First-principles data

At the RPBE+D4 level, zinc-blende GaP [F-43m] shows a conventional cell volume of 157.4 Å³, a number of atoms in the cell of 8 and a volume per atom of 19.68 Å³.

According to r2SCAN+U, double perovskite La₂MnTiO₆ has a conventional cell volume (20 atoms) of 255.8 Å³.

According to r2SCAN+rVV10, sodium selenate [#70] has a conventional cell volume (Z = 8) of 755.4 Å³.

According to r²SCAN, Ruddlesden-Popper strontium orthotitanate [#139] has a conventional cell volume (Z = 2) of 190.3 Å³.

At the BEEF-vdW level, germanium disulfide [#36] shows a conventional cell volume (Z = 4) of 262.8 Å³.

At the r²SCAN level, SrGaAs [#156] shows a conventional cell volume (Z = 1) of 78.09 Å³.

At the PET-OMAD-S (machine-learned potential) level, CsSb₂ [#227] shows a conventional cell volume (24 atoms) of 787.8 Å³ and a volume per atom of 32.82 Å³.

At the LDA level, Bi₂S₂Se [#166] shows a conventional cell volume (hexagonal axes, Z = 3) of 379.7 Å³.

At the PET-OMat-S (machine-learned potential) level, Ba₂IrCuAl₄ [#38] shows a conventional cell volume (Z = 2) of 385.6 Å³.

At the r²SCAN level, B₂Al₂P₃Sb [#8] shows a conventional cell volume of 281.4 Å³, a number of atoms in the cell of 16 and a volume per atom of 17.59 Å³.

According to r2SCANh, GaHf₃N₂ [#194] has a conventional cell volume (12 atoms) of 168.6 Å³.

According to GFN1-xTB (tight binding), ordered Ge₀.₁₂₅Si₀.₈₇₅C [#115] has a conventional cell volume of 182.2 Å³ and a number of atoms in the cell of 16.

According to r2SCAN+SOC, BaRhCu₂ [#166] has a conventional cell volume (hexagonal axes, 12 atoms) of 259.0 Å³.

At the r2SCANh level, Pb2ZnWO6 [C2] shows a conventional cell volume of 276.8 Å³ and a number of formula units Z of 2.

According to r²SCAN, Hg7CdH12 [P-1] has a conventional cell volume of 353.6 Å³ and a number of atoms in the cell of 20.

At the r²SCAN level, Ti₄ON₄ [#139] shows a conventional cell volume (18 atoms) of 181.3 Å³ and a volume per atom of 10.07 Å³.

At the GGA-PBE level, cryolite-type Na₃DyCl₆ [#14] shows a conventional cell volume of 526.4 Å³ and a number of formula units Z of 2.

According to GGA-PBE, CsAlF4 [I41/amd] has a conventional cell volume of 576.0 Å³ and a number of atoms in the cell of 24.

According to r²SCAN, TaNb₂V₂ [#8] has a conventional cell volume of 162.2 Å³, a number of formula units Z of 2 and a volume per atom of 16.22 Å³.

At the GGA-PBEsol level, Nb₂WZn [#123] shows a conventional cell volume (Z = 1) of 64.47 Å³.

At the r²SCAN level, Hf₂Ti₄CN [#71] shows a conventional cell volume of 243.2 Å³ and a number of atoms in the cell of 16.

At the r2SCAN+rVV10 level, ScIn3S6 [Pmm2] shows a conventional cell volume of 1869 Å³ and a number of formula units Z of 8.

According to B3LYP, TlTaS₃ [#62] has a conventional cell volume of 525.4 Å³ and a number of atoms in the cell of 20.

According to PET-OMat-S (machine-learned potential), Ba₂Zr₂Hf₃O₁₂ [#148] has a conventional cell volume (hexagonal axes) of 822.8 Å³ and a number of atoms in the cell of 57.